- CsAgHfS3 (P21/m, #11): r2SCAN+rVV10 energy above hull (E_hull) 0.0 meV atom⁻¹, cohesive energy (E_coh) 4.71 eV/atom, D_calc 5.63 g/cm^3, energy of formation including the spin-orbit interaction -1.401 eV/atom
- Cd2SbAt (I-42d): r2SCAN+rVV10 energy above hull (E_hull) 40 meV atom⁻¹, D_calc 6.03 g/cm^3, energy of formation including the spin-orbit interaction -0.161 eV/atom
- Rb6O2Se (C2/m, #12): r2SCAN+rVV10 energy above hull (E_hull) 74 meV atom⁻¹, cohesive energy (E_coh) 2.59 eV/atom, D_calc 3.12 g/cm^3
- ordered MgTe0.75Se0.25 (P-4m2, #115): r2SCAN+rVV10 energy above hull (E_hull) 19 meV atom⁻¹, cohesive energy (E_coh) 3.31 eV/atom, D_calc 3.70 g/cm^3, energy of formation including the spin-orbit interaction -1.114 eV/atom
- PdTeI6 (C2/m, #12): r2SCAN+rVV10 energy above hull (E_hull) 79 meV atom⁻¹, cohesive energy (E_coh) 2.06 eV/atom, D_calc 5.23 g/cm^3, energy of formation including the spin-orbit interaction -0.095 eV/atom
- In11Sb3O24 (P1, #1): r2SCAN meta-GGA energy above hull (E_hull) 18 meV atom⁻¹, cohesive energy (E_coh) 4.46 eV/atom, D_calc 7.17 g/cm^3, energy of formation including the spin-orbit interaction -1.767 eV/atom
- indium manganite (MnInO3) (P63cm, #185): r2SCAN+U energy above hull (E_hull) 0.0 meV atom⁻¹, D_calc 6.24 g/cm^3
- AgBi2NbO6 (P21/c, #14): r2SCAN meta-GGA energy above hull (E_hull) 51 meV atom⁻¹, cohesive energy (E_coh) 4.77 eV/atom, D_calc 8.06 g/cm^3, energy of formation including the spin-orbit interaction -1.590 eV/atom
- LiMgCrO4 (Cmcm, #63): r2SCAN+U energy above hull (E_hull) 59 meV atom⁻¹, D_calc 3.31 g/cm^3
- Ba2CoTiO6 (C2/m, #12): r2SCAN+U energy above hull (E_hull) 38 meV atom⁻¹, D_calc 5.95 g/cm^3
- gold(III) bromide (AuBr3) (P21/c, #14): r2SCAN+rVV10 energy above hull (E_hull) 0.0 meV atom⁻¹, cohesive energy (E_coh) 2.24 eV/atom, D_calc 6.11 g/cm^3, energy of formation including the spin-orbit interaction -0.174 eV/atom
- YSc3(BO3)4 (P-1, #2): r2SCAN meta-GGA energy above hull (E_hull) 14 meV atom⁻¹, cohesive energy (E_coh) 7.04 eV/atom, D_calc 3.64 g/cm^3
- germanium dioxide (GeO2) (C2, #5): r2SCAN meta-GGA energy above hull (E_hull) 82 meV atom⁻¹, cohesive energy (E_coh) 4.92 eV/atom, D_calc 3.58 g/cm^3; vs lab value: GeO2 (rutile, P42/mnm): density = 6.2777 g/cm³ (298 K, X-ray density); GeO2 (tetragonal, P42/mnm): cohesive energy = 4.9919 eV per atom (0 K)
- Ag3TiF7 (R3m): r2SCAN meta-GGA energy above hull (E_hull) 31 meV atom⁻¹, cohesive energy (E_coh) 4.08 eV/atom, D_calc 5.76 g/cm^3
- TlZnPuTe3 (Cmcm, #63): r2SCAN+rVV10 energy above hull (E_hull) 18 meV atom⁻¹, cohesive energy (E_coh) 3.40 eV/atom, D_calc 7.66 g/cm^3, energy of formation including the spin-orbit interaction -0.812 eV/atom
- Rb2Y2ZrS6 (C2/m, #12): r2SCAN+rVV10 energy above hull (E_hull) 0.0 meV atom⁻¹, cohesive energy (E_coh) 5.25 eV/atom, D_calc 3.41 g/cm^3
- C13H14N2O6S (P-1, #2): r2SCAN+rVV10 energy above hull (E_hull) 169 meV atom⁻¹, cohesive energy (E_coh) 4.93 eV/atom, D_calc 1.70 g/cm^3
- K2YSbSe4 (P2/m, #10): r2SCAN+rVV10 energy above hull (E_hull) 11 meV atom⁻¹, cohesive energy (E_coh) 3.90 eV/atom, D_calc 4.37 g/cm^3, energy of formation including the spin-orbit interaction -1.421 eV/atom
- GdTbAg2Se4 (Cmm2): r2SCAN meta-GGA (remark: 4f levels left out) energy above hull (E_hull) 0.0 meV atom⁻¹, D_calc 7.06 g/cm^3, total magnetization excluding the 4f moments of terbium 0.00 μB per formula unit
- K(O2)4 (P1): r2SCAN meta-GGA energy above hull (E_hull) 14 meV atom⁻¹, cohesive energy (E_coh) 2.94 eV/atom, D_calc 1.87 g/cm^3
- CaGeS2 (Pmc21, #26): r2SCAN meta-GGA energy above hull (E_hull) 87 meV atom⁻¹, cohesive energy (E_coh) 4.29 eV/atom, D_calc 3.47 g/cm^3
- TlMoHCl6 (P1, #1): r2SCAN+U+rVV10 energy above hull (E_hull) 71 meV atom⁻¹, D_calc 3.72 g/cm^3, energy of formation including the spin-orbit interaction -0.952 eV/atom
- Sr3Zn2Al (Pnma, #62): r2SCAN meta-GGA energy above hull (E_hull) 46 meV atom⁻¹, cohesive energy (E_coh) 2.16 eV/atom, D_calc 3.56 g/cm^3
- C20H24CdCl2N4O10 (P-1, #2): r2SCAN+rVV10 energy above hull (E_hull) 494 meV atom⁻¹, cohesive energy (E_coh) 4.46 eV/atom, D_calc 1.90 g/cm^3